Simulation summary

* Mn3Pb (Fm-3m): r2SCAN (remark: not the ground state) D(E) averaged from about 0.2 eV below to about 0.2 eV above EF 0.901 states/eV per atom, mean magnitude of the group velocity on the Fermi surface 3.148 10⁵ m/s, spin polarization around the Fermi energy -70.06 %, largest atomic spin magnetic moment 4.099 Bohr magnetons
* TiP-type zirconium monoarsenide: PBEsol D(E) averaged from about 0.2 eV below to about 0.2 eV above EF 0.300 states/eV per atom
* Ti2PdB2 (Cmmm): PBEsol D(E) averaged from about 0.2 eV below to about 0.2 eV above EF 0.542 states/eV per atom, Hill shear modulus 141.0 GPa, VRH Young's modulus 347.3 GPa, Poisson's ratio νH in the Hill approximation 0.232, longitudinal wave velocity of the polycrystalline aggregate 7.766 km/s, speed of sound (shear waves, polycrystal) 4.589 km/s
* (10-10)-oriented SnZrHf surface (No. 189), 20.0 Å thick film: LDA D(E) averaged from about 0.2 eV below to about 0.2 eV above EF 0.820 states/eV per atom
* ZnAuNiY (No. 160), (0001) plane strained biaxially by +2.25%, remaining dimensions unchanged: r2SCAN D(E) averaged from about 0.2 eV below to about 0.2 eV above EF 0.566 states/eV per atom, mean magnitude of the group velocity on the Fermi surface 5.475 10⁵ m/s, E(ε) − E(0) 13.70 meV/atom, average of the two in-plane principal stresses (tension taken as positive) 4.962 GPa
* Mg4PdBi, (001) film, about 10 Å thick (on the ordered crystal's own axes): PBEsol D(E) averaged from about 0.2 eV below to about 0.2 eV above EF 0.340 states/eV per atom
* Cu4PtRh3 (No. 10): r2SCAN D(E) averaged from about 0.2 eV below to about 0.2 eV above EF 0.802 states/eV per atom
* (10-10)-oriented PdZr6Se2 surface (No. 189), 19.3 Å thick film: PBEsol D(E) averaged from about 0.2 eV below to about 0.2 eV above EF 0.876 states/eV per atom
* PtNiAl2 (Fm-3m), (110) surface, 8.4 Å film: PBEsol (remark: doubtful) D(E) averaged from about 0.2 eV below to about 0.2 eV above EF 0.467 states/eV per atom
* PbBa (No. 2), fixed BaGa cell: PBEsol D(E) averaged from about 0.2 eV below to about 0.2 eV above EF 0.493 states/eV per atom
* In2AgCu2Pd3 (No. 160), fixed Pd3Au2AgIn2 cell: optPBE-vdW D(E) averaged from about 0.2 eV below to about 0.2 eV above EF 0.392 states/eV per atom
* La2BaO2 (No. 139), under biaxial strain of +1% in the (110) plane: PBEsol D(E) averaged from about 0.2 eV below to about 0.2 eV above EF 1.081 states/eV per atom, E(ε) − E(0) 0.898 meV/atom, average of the two in-plane principal stresses (tension taken as positive) 0.567 GPa
* ZnPd3Sr2Ge4 (No. 115): r2SCAN D(E) averaged from about 0.2 eV below to about 0.2 eV above EF 0.420 states/eV per atom
* Rh2In3 (P-3m1): HSE12s D(E) averaged from about 0.2 eV below to about 0.2 eV above EF 0.517 states/eV per atom
* Ag4FeY5 (No. 123): HSE06 D(E) averaged from about 0.2 eV below to about 0.2 eV above EF 0.478 states/eV per atom, spin polarization around the Fermi energy 9.55 %, largest atomic spin magnetic moment 3.438 Bohr magnetons
* Ru2ZrN (No. 129), fixed ZrNb2N cell: r2SCAN D(E) averaged from about 0.2 eV below to about 0.2 eV above EF 0.785 states/eV per atom, spin polarization around the Fermi energy -23.95 %, largest atomic spin magnetic moment 0.996 Bohr magnetons